| crystal | space group | theory | result |
|---|---|---|---|
| La4BiO4I | P4/mmm | r2SCAN+rVV10 | mass density 6.90 g/cm³; E_hull (compound itself excluded from the hull) 30 meV per atom; crystal binding energy relative to isolated atoms 6.32 eV/atom; electronic density of states at the Fermi level N(E_F) 0.21 per eV per atom |
| GdAl3O6 | P63/m | PBE | mass density 5.20 g/cm³; E_hull (compound itself excluded from the hull) 156 meV per atom; crystal binding energy relative to isolated atoms 6.25 eV/atom |